Computed values

Calculations on Li4SeO5 (C2/c, #15) with r2SCAN meta-GGA yield an energy above the ground-state hull of 0.0 meV per atom, an atomization energy per atom of 4.04 eV/atom and a mass per unit volume of 3.23 g/cm3.

With r2SCAN+rVV10, we obtain for CsMnSbSe3 (Cmc21) an energy above the ground-state hull of 39 meV per atom, an atomization energy per atom of 3.38 eV/atom, a mass per unit volume of 4.94 g/cm3 and a formation energy E_f calculated with spin–orbit coupling (SOC) of -0.847 eV/atom.

Calculations on SmDy2ErN4 (P2/m, #10) with r2SCAN meta-GGA (remark: 4f levels left out) yield an energy above the ground-state hull of 17 meV per atom and a mass per unit volume of 9.78 g/cm3.

With r2SCAN+rVV10, we obtain for BaIn2As2 (P2_1/m, #11) an energy above the ground-state hull of 0.0 meV per atom, an atomization energy per atom of 3.53 eV/atom and a mass per unit volume of 5.88 g/cm3.

Calculations on Cu3O2Cl2 (P-1, #2) with r2SCAN+rVV10 yield an energy above the ground-state hull of 60 meV per atom, an atomization energy per atom of 3.70 eV/atom and a mass per unit volume of 4.73 g/cm3.

With r2SCAN+rVV10, we obtain for C8H6CrO4 (P-1) an energy above the ground-state hull of 424 meV per atom, an atomization energy per atom of 5.13 eV/atom and a mass per unit volume of 1.75 g/cm3.

With r2SCAN+rVV10, we obtain for SrMgTe2 (Pnma, #62) an energy above the ground-state hull of 101 meV per atom, an atomization energy per atom of 3.63 eV/atom, a mass per unit volume of 4.29 g/cm3 and a formation energy E_f calculated with spin–orbit coupling (SOC) of -1.425 eV/atom.

Calculations on CsNpPuO6 (C2/m, #12) with r2SCAN+U yield an energy above the ground-state hull of 51 meV per atom and a mass per unit volume of 6.87 g/cm3.

With r2SCAN meta-GGA, we obtain for Ba2Sr5Ca6 (Pbam, #55) an energy above the ground-state hull of 90 meV per atom, an atomization energy per atom of 1.89 eV/atom and a mass per unit volume of 2.25 g/cm3.

With r2SCAN+rVV10, we obtain for C14H16CdI2N4O2 (C2/c) an energy above the ground-state hull of 162 meV per atom, an atomization energy per atom of 4.70 eV/atom, a mass per unit volume of 2.37 g/cm3 and a formation energy E_f calculated with spin–orbit coupling (SOC) of -0.229 eV/atom.

With r2SCAN+rVV10, we obtain for Rb3La2AcSe6 (C2/m) an energy above the ground-state hull of 2 meV per atom, an atomization energy per atom of 4.67 eV/atom, a mass per unit volume of 4.97 g/cm3 and a formation energy E_f calculated with spin–orbit coupling (SOC) of -2.086 eV/atom.

Calculations on NiH2I2 (C2/m, #12) with r2SCAN+U+rVV10 yield an energy above the ground-state hull of 16 meV per atom, a mass per unit volume of 4.33 g/cm3 and a formation energy E_f calculated with spin–orbit coupling (SOC) of -0.144 eV/atom.

With r2SCAN meta-GGA, we obtain for Na2SrPuO4 (P2/m) an energy above the ground-state hull of 30 meV per atom, an atomization energy per atom of 4.98 eV/atom, a mass per unit volume of 6.12 g/cm3 and a formation energy E_f calculated with spin–orbit coupling (SOC) of -2.676 eV/atom.

With r2SCAN+rVV10, we obtain for FrSnS3 (P-1) an energy above the ground-state hull of 0.0 meV per atom, a mass per unit volume of 4.67 g/cm3 and a formation energy E_f calculated with spin–orbit coupling (SOC) of -0.846 eV/atom.

Calculations on TmY2N3 (P-3m1, #164) with r2SCAN meta-GGA (remark: 4f levels left out) yield an energy above the ground-state hull of 5 meV per atom and a mass per unit volume of 7.51 g/cm3.

With r2SCAN meta-GGA, we obtain for Ag2Sc2PaS6 (C2/m) an energy above the ground-state hull of 54 meV per atom, an atomization energy per atom of 4.98 eV/atom, a mass per unit volume of 4.86 g/cm3 and a formation energy E_f calculated with spin–orbit coupling (SOC) of -1.532 eV/atom.